| Crystal | Space group | System | Method | Result |
|---|---|---|---|---|
| MgBe$_3$C$_2$ | P6$_3$mc | (10-10) face | DFT (r2SCAN) | surface energy 1.9 J/m2 |
| NbVO$_5$ | P4/nmm | - | DFT (r2SCAN) | shear modulus (Hill average) 49.89 GPa; Young's modulus (Hill average) 127.9 GPa; elastic constant C11 241.9 GPa; elastic constant C12 59.90 GPa; elastic constant C13 56.95 GPa |
| MnPtSi | Pnma | - | DFT (r2SCAN) | states at the Fermi level 0.40 per eV per atom |
| SrAl$_2$Te$_4$ | P4/nbm | at 300 kelvin | r2SCAN+rVV10 | median speed (heat carriers along the best direction) 1.5 km/s; median lifetime (heat carriers along the best direction) 12 ps |